First-principles data

KBaCoH6 (space group F-43m, #216) by r2SCAN meta-GGA -> electron effective mass for density of states calculations 2.5 m₀, conduction-band effective DOS at room temperature 9.8e+19 cm⁻³, energy separation between the two lowest conduction bands 1.90 eV, hole effective mass m_p* 50 m₀, hole DOS effective mass 47 m₀, VB effective density of states at room temperature 8.2e+21 cm⁻³
InSbO3 (space group R-3, #148) by r2SCAN+rVV10 -> bulk elastic modulus 38 GPa
perovskite BaHfS3 by r2SCAN meta-GGA -> mean atomic volume 24.6 Å³/atom
Mg3Rh3In2 (space group Pmmm, #47) by r2SCAN meta-GGA -> product of resistivity and electron mean free path along the least favourable axis 24.1 ×10⁻¹⁶ Ω m²